Simulation summary

Task: estimate the r²SCAN+U result for MgMn2(PO4)2 [C2].
Answer: E_above_hull 78 meV atom⁻¹ and calculated density 3.58 g cm⁻³

Q: What does r²SCAN+U give for BaMg₃₀FeO₃₂ [P4/mmm, tetragonal]?
A: The E_above_hull is 90 meV atom⁻¹ and the calculated density is 3.80 g cm⁻³.

Q: What does r²SCAN+rVV10 give for Ti₂N₂BrCl [Pmm2, orthorhombic]?
A: The E_above_hull is 2 meV atom⁻¹, the atomization energy per atom is 5.46 eV atom⁻¹ and the calculated density is 3.80 g cm⁻³.

Q: What does DFT (r2SCAN) give for Li₂Ti₂CoIrSi₂ [P4̄m2, tetragonal]?
A: The E_above_hull is 10 meV atom⁻¹, the atomization energy per atom is 4.96 eV atom⁻¹, the calculated density is 6.97 g cm⁻³ and the DFT+SOC formation energy is -0.740 eV atom⁻¹.

Q: What does r²SCAN+rVV10 give for PmCuPBr [R3̄m, rhombohedral] (remark: 4f levels left out)?
A: The E_above_hull is 3 meV atom⁻¹ and the calculated density is 5.80 g cm⁻³.

Q: What does r²SCAN+rVV10 give for RbYScBr₆ [P3̄1c, trigonal]?
A: The E_above_hull is 59 meV atom⁻¹, the atomization energy per atom is 3.98 eV atom⁻¹ and the calculated density is 3.56 g cm⁻³.

Task: estimate the r²SCAN+U+rVV10 result for Na₄FeCl₆F [F4̄3m, cubic].
Answer: E_above_hull 155 meV atom⁻¹ and calculated density 1.89 g cm⁻³

Task: estimate the DFT (r2SCAN) result for MoO2-type TcO₂.
Answer: E_above_hull 0.0 meV atom⁻¹, atomization energy per atom 5.65 eV atom⁻¹ and calculated density 6.67 g cm⁻³
As measured, it has a density of 6.9 g/cm³.

Q: What does r²SCAN+rVV10 give for Cs2WS4 [P21/m]?
A: The E_above_hull is 17 meV atom⁻¹, the atomization energy per atom is 4.38 eV atom⁻¹, the calculated density is 4.12 g cm⁻³ and the DFT+SOC formation energy is -1.195 eV atom⁻¹.

Q: What does r²SCAN+rVV10 give for BOS [P1, triclinic]?
A: The E_above_hull is 87 meV atom⁻¹, the atomization energy per atom is 5.57 eV atom⁻¹ and the calculated density is 2.22 g cm⁻³.

Q: What does DFT (r2SCAN) give for La₂WO₄(TeO₃)₂ [C2/c, monoclinic]?
A: The E_above_hull is 0.0 meV atom⁻¹, the atomization energy per atom is 5.69 eV atom⁻¹, the calculated density is 6.58 g cm⁻³ and the DFT+SOC formation energy is -2.432 eV atom⁻¹.

Q: What does r²SCAN+rVV10 give for K₂CaI₄ [Pbam, orthorhombic]?
A: The E_above_hull is 6 meV atom⁻¹, the atomization energy per atom is 3.17 eV atom⁻¹, the calculated density is 3.55 g cm⁻³ and the DFT+SOC formation energy is -1.746 eV atom⁻¹.

Task: estimate the DFT (r2SCAN) result for Ba₃In₂O₄S₂ [I4/mmm, tetragonal].
Answer: E_above_hull 83 meV atom⁻¹, atomization energy per atom 4.74 eV atom⁻¹ and calculated density 5.77 g cm⁻³

Q: What does r²SCAN+U give for KCr₅O₈ [C2/m, monoclinic]?
A: The E_above_hull is 20 meV atom⁻¹ and the calculated density is 4.58 g cm⁻³.

Q: What does DFT (r2SCAN) give for Ba₂NpN₃ [Cmme, orthorhombic]?
A: The E_above_hull is 11 meV atom⁻¹, the atomization energy per atom is 4.93 eV atom⁻¹, the calculated density is 7.36 g cm⁻³ and the DFT+SOC formation energy is -1.149 eV atom⁻¹.

Task: estimate the DFT (r2SCAN) result for HfIrCuSn [F-43m].
Answer: E_above_hull 103 meV atom⁻¹, atomization energy per atom 5.65 eV atom⁻¹, calculated density 13.78 g cm⁻³ and DFT+SOC formation energy -0.489 eV atom⁻¹